Calculated properties

Calculations on Mo<sub>5</sub>Ta<sub>3</sub> (Im-3m) with PBEsol yield a cell volume (16 atoms) of 256.9 Å³.
With PBE+D3(BJ), we obtain for CdGeI<sub>4</sub> (Pm) a unit cell volume of 635.5 Å³, a number of atoms in the cell of 18 and a volume per atom of 35.31 Å³.
With PBE, we obtain for InSc<sub>4</sub>N<sub>5</sub> (C2/m) a unit cell volume of 236.8 Å³ and a number of formula units Z of 2.
With r2SCAN+rVV10, we obtain for Ag2MgSiSe4 (I-42m) a unit-cell volume of 397.0 Å³, a number of formula units Z of 2 and a volume per atom of 24.81 Å³.